Simulation summary

With PET-MAD, harmonic, on a structure that the potential relaxed and DFT didn't, we obtain for Sc₃Ge₂ (#67) an upper-to-lower edge frequency ratio of the lowest phonon band gap (machine-learning potential, 1 if no gap) of 1, a MLIP zero-point energy E_ZPE of 32.9 meV atom⁻¹ and a MLIP vibrational entropy S_vib at 298 K of 157.0 J/(mol K).
Calculations on CaScGaS₄ (#74) with r2SCAN yield a 50 K vibrational entropy of 12.6 J/(mol K), a 100 K vibrational entropy of 51.8 J/(mol K), a 200 K vibrational entropy of 132.3 J/(mol K), a 298 K vibrational entropy of 192.5 J/(mol K), a 600 K vibrational entropy of 308.0 J/(mol K) and a 1000 K vibrational entropy of 396.2 J/(mol K).
With r2SCAN, we obtain for co-substituted Au₅Sn (Fe on 2/20 Au sites, Pb on 2/4 Sn sites) (remark: it fails the test of stability) a relative volume of formation of -0.45 %, a formation enthalpy of 0.0423 eV/atom and an energy relative to competing phases of 0.0899 eV/atom.
Calculations on perovskite CaMnO₃ (#62) with r²SCAN+U, quasi-harmonic to first order, at constant pressure, with the electrons' part, if any yield a heat capacity at constant pressure at 300 K (r2SCAN+U) of 97.0 J/(mol K).
Calculations on Hf4MoS8Te2 (P3m1) with PBEsol+DMFT yield a Sommerfeld constant of 8.36 mJ/(mol K²).
Calculations on Ti₄NbCo₅ (#123) with r2SCAN yield a hull distance of 3 meV atom⁻¹, an atomization energy per atom of 5.23 eV/atom, a density of states at the Fermi level of 0.60 per eV per atom, a bare Sommerfeld coefficient of 14.1 mJ/(mol K²) and a mass per unit volume of 7.07 g/cm^3.
With PBEsol+DMFT, we obtain for Pt2Co3Ru3Al8 (I4/mmm) a Sommerfeld constant of 9.26 mJ/(mol K²).
Calculations on SmFe4Al8 (I4/mmm) with r2SCAN yield a hull distance of 0.0 meV atom⁻¹, a density of states at the Fermi level of 0.51 per eV per atom, a bare Sommerfeld coefficient of 15.7 mJ/(mol K²), a mass per unit volume of 5.09 g/cm^3 and a net moment of the non-4f electrons of 7.22 μB per formula unit.
With PBEsol+DMFT, we obtain for MoBr6 (R-3) (at 8 GPa) a Sommerfeld constant of 1.652 mJ/(mol K²).
With PBEsol+DMFT, we obtain for L10 NiPt (+2.4% biaxial strain in the (100) plane) a Sommerfeld constant of 16.002 mJ/(mol K²). Experiment gives unstrained Pt0.5Ni0.5 (alloy, disordered fcc, Fm-3m) a Sommerfeld coefficient of 12.81 mJ/(mol K²) (polycrystal, disordered, low-temperature specific heat).
Calculations on La₂TeS₂ (#71) with r²SCAN+rVV10 yield a CV at 50 K of 47.5 J/(mol K), a CV at 100 K of 86.0 J/(mol K), a CV at 200 K of 111.5 J/(mol K), a CV at 298 K of 118.5 J/(mol K), a CV at 600 K of 123.0 J/(mol K) and a CV at 1000 K of 124.0 J/(mol K).
With r2SCAN, we obtain for Ti₃Cu₄Sn₂ (#189) a hull distance of 103 meV atom⁻¹, an atomization energy per atom of 4.15 eV/atom, a density of states at the Fermi level of 0.60 per eV per atom, a bare Sommerfeld coefficient of 12.60 mJ/(mol K²), a mass per unit volume of 7.39 g/cm^3 and a formation energy per atom including spin-orbit coupling of -0.133 eV/atom.